Computed values

β-tungsten trioxide (Pbcn), uniaxial strain ε = +2.4% along [001] by PET-OMat-S (machine-learned potential) (remark: doubtful) => energy relative to the unstrained cell 5.854 meV/atom, uniaxial stress, positive in tension 4.606 GPa
W₃SiGe₅ (C2), +3.6% shear deformation between [001] and [010] by r²SCAN+D3(BJ) => energy relative to the unstrained cell 6.757 meV/atom, shear stress 4.140 GPa
Si5Ge4Sn (Imm2), +2.4% uniaxial strain along [001] by DFT-PBEsol => energy relative to the unstrained cell 3.849 meV/atom, uniaxial stress, positive in tension 2.407 GPa
yuanjiangite (AuSn), uniaxial strain ε = -0.5% along [112̄0] by SOGGA (remark: doubtful: the k-mesh, or the interpolation on it, may be too coarse) => energy relative to the unstrained cell -0.003 meV/atom, uniaxial stress, positive in tension -0.073 GPa
RbLiGeF₆ (P312), (112̄0) plane strained biaxially by +1% by PBEsol+D3 => energy relative to the unstrained cell 0.405 meV/atom, mean in-plane stress, positive in tension 0.414 GPa
SrPdO₃ (C2/m), (010) plane strained biaxially by +1% by PET-OMAD-S (machine-learned potential) => energy relative to the unstrained cell 1.871 meV/atom, mean in-plane stress, positive in tension 2.154 GPa
V8Ga4BC3 (R3m), +1.6% biaxial strain in the (0001) plane, other dimensions held by DFT (r2SCAN) (remark: doubtful) => energy relative to the unstrained cell 7.750 meV/atom
AuCu₃ (I4/mmm), +4.5% strain along [001], no Poisson relaxation by PET-OMat-S (machine-learned potential) => energy relative to the unstrained cell 13.22 meV/atom, uniaxial stress, positive in tension 6.768 GPa
A15 V₃Al, +1.5% strain along [110], no Poisson relaxation by MACE-MPA-0 (machine-learned potential) => energy relative to the unstrained cell 1.458 meV/atom, uniaxial stress, positive in tension 2.350 GPa